Computed values

compound; symmetry; functional; D(E) averaged from about 0.4 eV below to about 0.4 eV above EF [states/eV per atom]
Al2C2NbTi3; P3m1; AM05; 0.383